First-principles data

Q: What does a dielectric-dependent hybrid+SOC give for LaAlxSc1−xO3 (x = 0.25)/CaZrO3 on a (001) CaZrO3 substrate (remark: this method failed a lab check: barrier for electrons)?
A: The electron barrier from the first layer into the second is -0.650 eV.

Task: estimate the HSE06+SOC result for AlxGa1−xSb (x = 0.5)/InP1−xSbx (x = 0.375) on a (001) InAs substrate.
Answer: electron barrier from the first layer into the second -0.850 eV, hole barrier from the first layer into the second 0.203 eV, theoretical first layer's gap 1.177 eV and theoretical second layer's gap 0.531 eV

Task: estimate the a dielectric-dependent hybrid+SOC result for β-Al1.5In0.5O3/β-Al0.25In0.25Ga1.5O3 on β-Al0.25In0.25Ga1.5O3(010).
Answer: electron barrier from the first layer into the second -0.817 eV, theoretical first layer's gap 6.008 eV and theoretical second layer's gap 4.944 eV

Task: estimate the HSE06+SOC result for CdS/ZnxCd1−xSe (x = 0.5) on a (110) InP substrate.
Answer: electron barrier from the first layer into the second 0.188 eV, hole barrier from the first layer into the second -0.527 eV, theoretical first layer's gap 2.09 eV and theoretical second layer's gap 1.75 eV

Q: What does HSE06+SOC give for Ge/In0.0625Al0.9375As0.6875P0.3125 on a (110) GaAs substrate (remark: this method failed a lab check: barrier for electrons)?
A: The electron barrier from the first layer into the second is -0.014 eV.

Task: estimate the HSE06+SOC result for AlAs1−xPx (x = 0.3125)/Al0.625Ga0.375As0.4375P0.5625 on a (001) AlAs0.6875P0.3125 substrate.
Answer: electron barrier from the first layer into the second 0.069 eV, hole barrier from the first layer into the second -0.121 eV, theoretical first layer's gap 2.008 eV and theoretical second layer's gap 1.956 eV

Q: What does HSE06+SOC give for InP0.0625Sb0.9375/Cd0.5625Mg0.4375Te on MgTe(110) (remark: this method failed a lab check: barrier for electrons)?
A: The electron barrier from the first layer into the second is 0.862 eV.

Task: estimate the HSE06+SOC result for InP/In0.8125Ga0.1875As0.375P0.625 on a (110) InP substrate.
Answer: electron barrier from the first layer into the second -0.135 eV, hole barrier from the first layer into the second -0.202 eV, theoretical first layer's gap 1.384 eV and theoretical second layer's gap 1.047 eV

Task: estimate the HSE06+SOC result for In0.25Al0.75P/Al0.6875Ga0.3125P on GaAs(001).
Answer: electron barrier from the first layer into the second -0.073 eV, hole barrier from the first layer into the second -0.138 eV, theoretical first layer's gap 2.049 eV and theoretical second layer's gap 1.838 eV

Task: estimate the HSE06+SOC result for Al0.8125Ga0.1875P/AlAs0.0625P0.9375 on AlAs0.0625P0.9375(110).
Answer: electron barrier from the first layer into the second -0.098 eV, hole barrier from the first layer into the second 0.070 eV, theoretical first layer's gap 2.236 eV and theoretical second layer's gap 2.208 eV

Q: What does HSE06+SOC give for In0.5Al0.1875Ga0.3125As/InAs1−xPx (x = 0.875) on a (001) InP substrate?
A: The electron barrier from the first layer into the second is 0.0509 eV, the hole barrier from the first layer into the second is 0.253 eV, the theoretical first layer's gap is 0.931 eV and the theoretical second layer's gap is 1.23 eV.

Q: What does a dielectric-dependent hybrid+SOC give for PbTiO3/LaAlxSc1−xO3 (x = 0.5) on a (001) PbTiO3 substrate (remark: this method failed a lab check: barrier for electrons)?
A: The electron barrier from the first layer into the second is 2.776 eV.

Q: What does HSE06+SOC give for InAs1−xSbx (x = 0.0625)/In0.8125Al0.1875As0.9375Sb0.0625 on a (001) GaSb substrate?
A: The electron barrier from the first layer into the second is 0.232 eV, the hole barrier from the first layer into the second is 0.0748 eV, the theoretical first layer's gap is 0.208 eV and the theoretical second layer's gap is 0.515 eV.

Q: What does HSE06+SOC give for InxGa1−xAs (x = 0.125)/AlxGa1−xAs (x = 0.6875) on a (001) GaAs substrate?
A: The electron barrier from the first layer into the second is 0.417 eV, the hole barrier from the first layer into the second is 0.448 eV, the theoretical first layer's gap is 1.089 eV and the theoretical second layer's gap is 1.954 eV.

Task: estimate the HSE06+SOC result for InxAl1−xAs (x = 0.5625)/InAs1−xPx (x = 0.0625) on a (001) InAs substrate.
Answer: electron barrier from the first layer into the second -0.518 eV, hole barrier from the first layer into the second -0.077 eV, theoretical first layer's gap 0.936 eV and theoretical second layer's gap 0.340 eV

Task: estimate the HSE06+SOC result for In0.0625Ga0.9375P0.9375Sb0.0625/In0.125Al0.75Ga0.125P on a (001) GaAs0.375P0.625 substrate.
Answer: electron barrier from the first layer into the second -0.382 eV, hole barrier from the first layer into the second 0.614 eV, theoretical first layer's gap 1.961 eV and theoretical second layer's gap 2.193 eV

Q: What does HSE06+SOC give for InAs/InxAl1−xSb (x = 0.625) on a (001) InAs0.8Sb0.2 substrate?
A: The electron barrier from the first layer into the second is 1.19 eV, the hole barrier from the first layer into the second is -0.523 eV, the theoretical first layer's gap is 0.161 eV and the theoretical second layer's gap is 0.823 eV.

Task: estimate the a dielectric-dependent hybrid+SOC result for β-(InxGa1−x)2O3 (x = 0.125)/β-Al1.25In0.5Ga0.25O3 on a (010) β-In0.25Ga1.75O3 substrate.
Answer: electron barrier from the first layer into the second 0.653 eV, theoretical first layer's gap 4.75 eV and theoretical second layer's gap 5.50 eV